According to r2SCAN+U, PuNbO4 in C2/c has an average volume of plutonium atoms by Bader partitioning of 17.1 Å^3, an average volume of niobium atoms by Bader partitioning of 9.8 Å^3 and an average volume of oxygen atoms by Bader partitioning of 13.2 Å^3.
At the DFT (r2SCAN) level, YScMgRu in P4mm, No. 99 shows an average volume of yttrium atoms by Bader partitioning of 18.1 Å^3, an average volume of scandium atoms by Bader partitioning of 13.1 Å^3, an average volume of magnesium atoms by Bader partitioning of 25.8 Å^3 and an average volume of ruthenium atoms by Bader partitioning of 31.7 Å^3.
According to r2SCAN+rVV10, Ac3OsBr3 in P21/m, No. 11 has an average volume of actinium atoms by Bader partitioning of 28.6 Å^3, an average volume of osmium atoms by Bader partitioning of 37.0 Å^3 and an average volume of bromine atoms by Bader partitioning of 41.9 Å^3.
At the r2SCAN+U level, CoMn2SiO4 in Cm, No. 8 shows an average volume of cobalt atoms by Bader partitioning of 15.5 Å^3, an average volume of manganese atoms by Bader partitioning of 12.2 Å^3, an average volume of silicon atoms by Bader partitioning of 2.8 Å^3 and an average volume of oxygen atoms by Bader partitioning of 13.8 Å^3.